Simulation summary

MACE-MPA-0 (machine-learned potential) run on SnSr₂Te₃Se (#40) finished: conventional cell volume (Z = 4) = 1020 Å³
rVV10 run on GaNiS₂Br₂ (#25) finished: unit cell volume = 132.3 Å³, number of atoms in the cell = 6
r²SCAN run on lead titanium hafnium oxide (Pb₂TiHfO₆) (#123) finished: cell volume = 131.4 Å³, number of formula units Z = 1
GGA-PBEsol run on Cd3WN4 (I-42m) finished: volume of the unit cell = 242.0 Å³, number of formula units Z = 2
mBEEF run on zirconium tin oxide (Zr₃SnO₈) (#121) finished: volume of the conventional unit cell (24 atoms) = 275.5 Å³
SevenNet-l3i5 (machine-learned potential) run on Sr2SnS3 (C2/c) finished: unit cell volume = 654.7 Å³, number of formula units Z = 4, volume per atom = 27.28 Å³
r2SCAN+D3(BJ)-ATM run on LiNa2CuSe2 (P-6m2) finished: unit cell volume = 116.1 Å³, number of atoms in the cell = 6
HSE run on calcium nickel phosphide (CaNi₂P₂) (#139) finished: unit cell volume (10 atoms) = 139.9 Å³